According to r2SCAN meta-GGA, the 197Au Mössbauer spectrum of Au1 Cu4 Pd1 (space group #216) has an electric quadrupole splitting at the gold nucleus of 0.00 mm/s. According to r2SCAN meta-GGA, the 197Au Mössbauer spectrum of Au1 Ba2 Pt1 (space group #225) has an electric quadrupole splitting at the gold nucleus of 0.00 mm/s.